DFT results

[HSE06] magnesium beryllium carbide (Mg3BeC8) [Immm, #71] (remark: doubtful: it includes the strain energy of another functional's geometry): enthalpy of mixing ΔH_mix from the P42/mnm end members MgC2 and BeC2 = 72.86 meV atom⁻¹